DFT results

molybdenum chloride MoCl4 (P-31m, No. 162)
functional: r2SCAN+U+rVV10
CBM effective mass: 13.00 m₀

KGeSb (P3m1, No. 156)
functional: r²SCAN
E_f: -0.3 eV/atom

magnesium aluminum selenide MgAl2Se4 (R-3m, No. 166)
functional: r2SCAN+rVV10
E_f: -1.1 eV/atom

cesium barium plutonium oxide Cs4BaPu3O12 (R-3, No. 148)
functional: r2SCAN+U
first-neighbor distance r(Pu–O): 1.90 Å
first-neighbor distance r(Ba–O): 2.61 Å
first-neighbor distance r(Cs–O): 3.18 Å

beryllium palladium sulfide Be2PdS3 (P4_2/mmc, No. 131)
functional: r²SCAN
average volume per atom: 16 Å3/atom

KAg2Cl3 (Immm)
functional: HSE
theoretical smallest direct gap: 3.77 eV

Y0.667Sc5.333WO12 (R-3, No. 148), configurationally random alloy
functional: HSE
bandgap calculated with spin–orbit coupling (SOC): 4.60 eV
theoretical smallest direct gap: 4.84 eV
theoretical Eg bowing factor: -0.01 eV
bowing parameter b (with SOC): 0.08 eV

lithium palladium plutonium oxide Li4PdPuO6 (C2, No. 5)
functional: r2SCAN+U
E_f: -2.1 eV/atom